DFT results

formula  system  method  E_mix (reference: MoReS4 and MoReSe4 sheets of the same type) [meV/atom]
MoReSe2S2  sheet  PET-MAD-S 1.6 (machine-learned potential)  -2.853